Task: estimate the r2SCAN+rVV10 result for fcc Cu(111) covered by orthorhombic CaTi$_{2}$O$_{4}$(001), fit 2.
Answer: interface separation energy 1.82 J m⁻², shortest interatomic distance across the interface 2.80 Å and contact potential difference Φ(CaTi$_{2}$O$_{4}$) − Φ(Cu) -2.09 eV

Q: What does r2SCAN+rVV10 give for cubic Mg$_{2}$Sn(110) covered by cubic TiC(100) (remark: this method failed a lab check: work of separation)?
A: The interface separation energy is 1.48 J m⁻².

Q: What does r2SCAN+rVV10 give for hexagonal Ru(0001) covered by hexagonal Nb$_{4}$AlC$_{3}$(0001)?
A: The interface separation energy is 5.47 J m⁻², the shortest interatomic distance across the interface is 2.55 Å and the contact potential difference Φ(Nb$_{4}$AlC$_{3}$) − Φ(Ru) is -0.538 eV.

Task: estimate the r2SCAN+rVV10 result for cubic PbS(100) covered by orthorhombic Ca$_{2}$Si(100).
Answer: interface separation energy 1.06 J m⁻² and shortest interatomic distance across the interface 2.69 Å

Q: What does r2SCAN+rVV10 give for kesterite Cu$_{2}$ZnSnS$_{4}$(001) covered by cubic AlAs(100), fit 2?
A: The interface separation energy is 2.41 J m⁻², the shortest interatomic distance across the interface is 2.24 Å and the interfacial dipole is 0.159 eV.

Task: estimate the r2SCAN+rVV10 result for hexagonal Nb$_{2}$AlC(0001) covered by tetragonal ZrAl$_{3}$(101).
Answer: interface separation energy 3.97 J m⁻², shortest interatomic distance across the interface 2.58 Å and contact potential difference Φ(ZrAl$_{3}$) − Φ(Nb$_{2}$AlC) -0.44 eV

Q: What does r2SCAN+rVV10 give for Ta-terminated aluminium diboride-structured TaB$_{2}$(0001) with an Al(111) overlayer?
A: The work of interfacial separation per unit area is 4.02 J m⁻², the effective work of adhesion min(W$_{sep}$, 2γ_metal) is 2.06 J m⁻², the wetting angle is 0 degrees and the interfacial separation is 2.29 Å.

Q: What does r2SCAN+rVV10 give for NaTl-type LiGa(111) covered by tetragonal Ta$_{2}$Ni(110)?
A: The interface separation energy is 3.22 J m⁻², the shortest interatomic distance across the interface is 2.63 Å and the contact potential difference Φ(Ta$_{2}$Ni) − Φ(LiGa) is 0.81 eV.

Q: What does r2SCAN+rVV10 give for cubic ZnSe(100) covered by tetragonal ZnSiAs$_{2}$(100), fit 2?
A: The interface separation work (W$_{sep}$) is 2.32 J m⁻² and the shortest interatomic distance across the interface is 2.38 Å.

Task: estimate the r2SCAN+rVV10 result for Fm-3m BaS(100) on R-3 Y6WO12(01-12), fit 2.
Answer: interface separation energy 0.931 J m⁻², shortest interatomic distance across the interface 2.54 Å and interfacial dipole 1.25 eV

Task: estimate the r2SCAN+rVV10 result for InSe(0001) (P6$_{3}$/mmc) covered by bcc Cr(100) (remark: this method failed a lab check: work of separation).
Answer: interface separation energy 1.23 J m⁻²

Task: estimate the r2SCAN+rVV10 result for tetragonal BaNb$_{7}$O$_{9}$(001) covered by hexagonal Ru(10-10).
Answer: interface separation energy 2.50 J m⁻², shortest interatomic distance across the interface 2.20 Å and contact potential difference Φ(Ru) − Φ(BaNb$_{7}$O$_{9}$) 1.75 eV

Task: estimate the r2SCAN+rVV10 result for Fm-3m LaP(100) on Imma Zn2SnO4(001) [spinel (100)].
Answer: interface separation energy 1.68 J m⁻² and shortest interatomic distance across the interface 2.27 Å

Q: What does r2SCAN+rVV10 give for Fm-3m CaO(100) on F-43m AlP(100)?
A: The interface separation energy is 1.40 J m⁻², the shortest interatomic distance across the interface is 1.80 Å and the interfacial dipole is -3.16 eV.

Q: What does r2SCAN+rVV10 give for I4/mmm In(101) on Fm-3m Co2MnAl(100)?
A: The interface separation energy is 2.72 J m⁻², the shortest interatomic distance across the interface is 2.57 Å and the contact potential difference Φ(In) − Φ(Co$_{2}$MnAl) is -0.344 eV.

Q: What does r2SCAN+rVV10 give for P-4m2 CdZnTe2(100) [zincblende (110)] on Cmcm BaZnOS(110)?
A: The interface separation energy is 0.64 J m⁻², the shortest interatomic distance across the interface is 1.94 Å and the interfacial dipole is 0.43 eV.

Task: estimate the r2SCAN+rVV10 result for C2/c BiVO4(11-1) on P63/mmc AgAlO2(11-20), fit 2.
Answer: interface separation energy 1.08 J m⁻², shortest interatomic distance across the interface 1.83 Å and interfacial dipole -0.205 eV

Q: What does r2SCAN+rVV10 give for trigonal Ag$_{2}$BaS$_{2}$(0001) covered by hexagonal LaCu$_{2}$(0001) (remark: this method failed a lab check: work of separation)?
A: The interface separation energy is 1.81 J m⁻².

Q: What does r2SCAN+rVV10 give for pyrite-type RuTe$_{2}$(110) covered by zircon-type HfSiO$_{4}$(101)?
A: The interface separation energy is 0.66 J m⁻², the shortest interatomic distance across the interface is 2.17 Å and the interfacial dipole is -0.65 eV.

Task: estimate the r2SCAN+rVV10 result for Ruddlesden-Popper Ba$_{2}$ZrS$_{4}$(001) covered by hexagonal Na$_{3}$As(10-11).
Answer: interface separation energy 0.650 J m⁻², shortest interatomic distance across the interface 2.73 Å and interfacial dipole -0.511 eV

Task: estimate the r2SCAN+rVV10 result for FeB-structured ZrSi(111) with a NiAl(110) overlayer.
Answer: work of interfacial separation per unit area 2.69 J m⁻², effective work of adhesion min(W$_{sep}$, 2γ_metal) 2.69 J m⁻², wetting angle 70 degrees and interfacial separation 1.22 Å

Q: What does r2SCAN+rVV10 give for ZrO$_{2}$(111) (baddeleyite type) with an Ag(111) overlayer (remark: this method failed a lab check: a work of adhesion's change between two substrates)?
A: The work of interfacial separation per unit area is 0.68 J m⁻², the effective work of adhesion min(W$_{sep}$, 2γ_metal) is 0.68 J m⁻² and the wetting angle is 117 degrees.
Experimentally, Ag on ZrO2 has a work of adhesion of 0.43 J/m² (liquid metal).

Q: What does r2SCAN+rVV10 give for Pmn21 Cu2HgSiSe4(110) on P21/m V2O5(001)?
A: The interface separation energy is 0.30 J m⁻², the shortest interatomic distance across the interface is 2.64 Å and the interfacial dipole is -2.41 eV.

Task: estimate the r2SCAN+rVV10 result for P4/nmm BiOI(001) on Pmc21 InGaN2(100) [wurtzite (11-20)].
Answer: interface separation energy 0.444 J m⁻², shortest interatomic distance across the interface 3.15 Å and interfacial dipole -0.688 eV